Calculated properties

Ni1 V3 Zr2 [R-3m] by r2SCAN (remark: metallic, and in good metals electrons carry most of the heat) => B/G 2.77, longitudinal sound velocity vL 5.38 km/s, sound velocity vT (shear mode) 2.66 km/s, average elastic wave velocity vm 2.98 km/s, characteristic Debye temperature Θ 353 K, glass limit of κ_lat 0.94 W/mK
magnesium niobate (MgNb2O6) [Pbcn] by r2SCAN shifted to the HSE06 gap => n (E ∥ a, λ = 589 nm) 2.21, b-axis refractive index at 589 nm 2.13, nc(589 nm) 2.25
In5 Sb3 Sn1 Te1 [P1], interstitial F atom (F_i) by a hydrogen-like model (on r2SCAN+rVV10's band mass) (remark: a hydrogen-like estimate) => donor ionisation energy EC − ED calculated with HSE06 0.00 eV, depth of the deepest CTL from the closest band edge (HSE06 hybrid functional) 0.00 eV
Ca2 Cu4 Ga3 Pd1 [P-4m2] by r2SCAN (remark: metallic, and in good metals electrons carry most of the heat) => B/G 4.81, longitudinal sound velocity vL 4.10 km/s, sound velocity vT (shear mode) 1.66 km/s, average elastic wave velocity vm 1.87 km/s, characteristic Debye temperature Θ 216 K, glass limit of κ_lat 0.62 W/mK